Simulation summary

formula	space group	system	theory	phonon-limited TCR at 300 K (r2SCAN, including any SOC correction) [% per K]
Ta2Mo4C3N3	No. 38	-	Ziman's formula (on r2SCAN's electron-phonon coupling, with PBEsol's spin-orbit correction)	0.473
Pt4AsTe2	R3m	spin-orbit: if heavy	Ziman's formula (on r2SCAN's electron-phonon coupling, with PBEsol's spin-orbit correction)	0.345
HfTaC2	No. 166	-	Ziman's formula (on r2SCAN's electron-phonon coupling, with PBEsol's spin-orbit correction)	0.438